KRbLi2I4 in Amm2
functional: r²SCAN
electron effective mass m*: 0.34 m₀

(11-20) kappa-phase Zr9Mo4O3 surface, half a plane of Zr termination above 2 Zr
functional: r²SCAN
E_vac − E_F: 3.2 eV

Ba2AuCu3As4 in C222
functional: r²SCAN
lattice parameter a: 6.348 angstrom
cell length b: 6.364 angstrom
lattice parameter c: 10.25 angstrom

GaAl2C in P63/mmc
functional: r²SCAN
shear modulus: 58.5 GPa
Young's modulus: 150 GPa
Poisson ratio (ν): 0.28
ρ_calc: 4.22 g/cm^3
inverse volume compressibility: 114 GPa
universal elastic anisotropy index: 3.5

YMgRhAu in F-43m
functional: r²SCAN
enthalpy of formation: -0.7 eV per atom

Lu2ScSn3O6 in C2/m
functional: SevenNet-l3i5 (machine-learned potential)
cell volume per atom: 16 Å^3/atom

CuMnO2 in P-1, -0.5% strain applied along the [100] axis
functional: PBEsol+U
magnetic moment: 0.0 μ_B/atom

Sc2Co in I4/mcm
functional: r²SCAN
average QTAIM atomic volume of Sc: 14.2 Å3
average QTAIM atomic volume of Co: 27.8 Å3

Rb2PuBr6 in Fm-3m
functional: r2SCAN+rVV10 shifted to the HSE06 gap
long-wavelength index of refraction: 1.85
ε_∞: 3.44
index of refraction at 589 nm: 1.93
lowest photon energy with direct absorption coefficient α_dir ≥ 1 μm⁻¹: 2.65 eV
calculated E_onset − E_g: 0.33 eV
lowest photon energy with direct absorption coefficient α_dir ≥ 10 μm⁻¹: 3.60 eV

BaFe(BO3)2 in P-1
functional: r2SCAN+U
B–O nearest-neighbor distance: 1.35 angstrom
Fe–O nearest-neighbor distance: 1.89 angstrom
Ba–O nearest-neighbor distance: 2.70 angstrom

K2CaSnBr6 in R3
functional: HSE
calculated direct band gap: 4.11 eV
bandgap calculated with spin–orbit coupling (SOC): 3.96 eV
calculated smallest direct gap including spin–orbit coupling (SOC): 4.01 eV

rhombohedral B13C2(0001) deposited on orthorhombic BaTiO3(100)
functional: r2SCAN+rVV10
shortest nearest-neighbour distance across the interface: 1.37 angstrom
interfacial dipole energy: 1.22 eV